Simulation summary

Q: What does r²SCAN give for CaFeSn3 (space group I4mm, No. 107)?
A: The formation energy is -0.1 eV per atom.